DFT results

formula, space group, functional, result
antimony sulfide iodide (SbSI), "F-43m, cubic", r2SCAN+rVV10, volume of the conventional unit cell (Z = 16) 1666 Å³
SnPbSi, "P-3m1, trigonal", DFT (PBEsol), volume of the conventional unit cell 187.2 Å³; number of atoms in the cell 6
GeSi3, "P-4m2, tetragonal", DFT (PBE), volume of the conventional unit cell 85.09 Å³; number of formula units Z 1; volume per atom 21.27 Å³
MgLaPd2, "R-3m, rhombohedral", DFT (LDA), volume of the conventional unit cell (hexagonal axes) 244.6 Å³; number of formula units Z 3
MgPb4S4Se, C2/m, hybrid DFT (HSE06), volume of the conventional unit cell 511.2 Å³; number of formula units Z 2
SrAg2O2, "P-3m1, trigonal", SevenNet-0 (machine-learned potential), volume of the conventional unit cell (5 atoms) 84.77 Å³; volume per atom 16.95 Å³
SrPr2Se4, "I-42d, tetragonal", r2SCAN+rVV10, volume of the conventional unit cell 740.9 Å³; number of atoms in the cell 28
Ti2Co2PdAl5, "P4/mbm, tetragonal", DFT (r2SCAN), volume of the conventional unit cell (Z = 2) 284.2 Å³
CsCl-type nickel beryllide, -, DFT (r2SCAN), volume of the conventional unit cell 17.34 Å³; number of atoms in the cell 2
Na3ScBr6, "P-31c, trigonal", hybrid DFT (HSE06), volume of the conventional unit cell 614.6 Å³; number of atoms in the cell 20
ilmenite sodium bismuthate(V), -, r2SCAN+rVV10, "volume of the conventional unit cell (hexagonal axes, Z = 6) 422.1 Å³; volume per atom 14.07 Å³"
Sc4FePd2Zn, "R-3m, rhombohedral", DFT (r2SCAN), "volume of the conventional unit cell (hexagonal axes, Z = 3) 414.8 Å³"
La2Rh2Cd, P4/mbm, DFT (r2SCAN), volume of the conventional unit cell 233.0 Å³; number of atoms in the cell 10
NaAuS2, C2/m, r2SCAN+rVV10, volume of the conventional unit cell (Z = 2) 177.5 Å³; volume per atom 22.19 Å³
IrCuAl2, "P4/mmm, tetragonal", DFT (r2SCAN), volume of the conventional unit cell 52.68 Å³; number of formula units Z 1
Sr3Au4In2, "C2/m, monoclinic", DFT (r2SCAN), volume of the conventional unit cell 478.8 Å³; number of formula units Z 2